Computed values

Crystal	Space group	Functional	vib. free energy (50 K) [meV atom⁻¹]	vib. free energy (100 K) [meV atom⁻¹]	vib. free energy (200 K) [meV atom⁻¹]	vib. free energy (298 K) [meV atom⁻¹]	vib. free energy (600 K) [meV atom⁻¹]	vib. free energy (1000 K) [meV atom⁻¹]
ThSi2-type YSi₂	I4₁/amd, no. 141	DFT-r2SCAN	39	36	21	-5	-124	-342
CaNiGe	P4/nmm, no. 129	DFT-r2SCAN	29	25	6	-25	-162	-403